RbAgS [I4/mmm, no. 139] | SevenNet-0+D3(BJ) (machine-learned potential) | cell volume 845.7 Å³ | number of atoms in the cell 24 | volume per atom 35.24 Å³
La2Bi2Ti3O12 [Imm2] | DFT-r2SCAN | cell volume 487.2 Å³ | number of formula units Z 2 | volume per atom 12.82 Å³
CdNiO2 [R-3m] | r2SCAN+U | cell volume (hexagonal axes) 132.1 Å³ | number of atoms in the cell 12 | volume per atom 11.01 Å³
Ca5C4S [Cm, no. 8] | DFT-r2SCAN | cell volume (20 atoms) 454.0 Å³ | volume per atom 22.70 Å³
Hf2V3Os [R-3m, no. 166] | DFT-r2SCAN | cell volume (hexagonal axes) 290.4 Å³ | number of formula units Z 3
Cu2Hg4Al2TeSe7 [Pm] | DFT-r2SCAN | cell volume 416.4 Å³ | number of formula units Z 1
Rh7Ag [Fm-3m, no. 225] | GFN1-xTB (tight binding) | cell volume 474.3 Å³ | number of atoms in the cell 32
ordered W0.875Mo0.125 [P-4m2, no. 115] | DFT-PBE | cell volume (8 atoms) 130.9 Å³
FeGe3O8 [Pmmm, no. 47] | r2SCAN+U | cell volume (12 atoms) 114.0 Å³
TiTaO4 [P2/c, no. 13] | MACE-MPA-0 (machine-learned potential) | cell volume (12 atoms) 136.5 Å³
ZnInGaSe4 [I-4, no. 82] | HSEsol | cell volume (Z = 2) 353.5 Å³
TiNbGaAl [Pmmm] | DFT-HSE06 | cell volume (4 atoms) 63.95 Å³ | volume per atom 15.99 Å³
simple cubic Si | MACE-MPA-0 (machine-learned potential) | cell volume 15.96 Å³ | number of atoms in the cell 1
SrSn2As2 [R-3m, no. 166] | DFT-PBEsol | cell volume (hexagonal axes) 406.4 Å³ | number of atoms in the cell 15 | volume per atom 27.09 Å³
CrSe [P4/nmm, no. 129] | r2SCAN+rVV10 | cell volume 85.72 Å³ | number of formula units Z 2 | volume per atom 21.43 Å³
Ca2CdO3 [P-3m1, no. 164] | mBEEF | cell volume (Z = 1) 83.75 Å³ | volume per atom 13.96 Å³
Sc2InC [R3m, no. 160] | DFT-PBEsol | cell volume (hexagonal axes, 12 atoms) 216.1 Å³
Fe2CoNi [P4/mmm, no. 123] | DFT-PBEsol | cell volume 44.00 Å³ | number of atoms in the cell 4
LiSi [Cmcm] | DFT-r2SCAN | cell volume (8 atoms) 139.5 Å³
hexagonal ZnTiO3 | r2SCANh | cell volume (hexagonal axes, Z = 6) 306.9 Å³
ordered Hf0.5Ti0.5SeTe [P2/m, no. 10] | rVV10 | cell volume 162.7 Å³ | number of atoms in the cell 6
K2ZnGeCl6 [R3, no. 146] | B3LYP | cell volume (hexagonal axes, 30 atoms) 1069 Å³
orthorhombic perovskite YCoO3 | DFT-r2SCAN | cell volume 204.4 Å³ | number of formula units Z 4
HfZrSe4 [P2_1/m, no. 11] | DFT (LDA) | cell volume 294.7 Å³ | number of formula units Z 2
Ba2AuSb [Fm-3m] | r2SCAN+rVV10 | cell volume 553.6 Å³ | number of atoms in the cell 16 | volume per atom 34.60 Å³
C24H10F24N10Ir2 [P-1, no. 2] | r2SCAN+rVV10 | cell volume (Z = 1) 821.2 Å³
BeHg3S2Te2 [Cm, no. 8] | DFT-HSE06 | cell volume 435.0 Å³ | number of formula units Z 2
TiWAs2 [Pmc2_1, no. 26] | DFT-PBEsol | cell volume (8 atoms) 129.9 Å³ | volume per atom 16.24 Å³
MnPd5Zn2 [I4/mmm, no. 139] | DFT-r2SCAN | cell volume 230.9 Å³ | number of atoms in the cell 16
Cd2Zn4SeTe5 [P3m1] | DFT-r2SCAN | cell volume (12 atoms) 353.5 Å³
ordered Mg0.2Zn0.8S0.4Se0.6 [R3m, no. 160] | BLYP | cell volume (hexagonal axes) 730.7 Å³ | number of atoms in the cell 30
OsHBr2Cl4 [C2/m, no. 12] | CHGNet 0.3.0+D3(BJ) (machine-learned potential) | cell volume (Z = 2) 390.6 Å³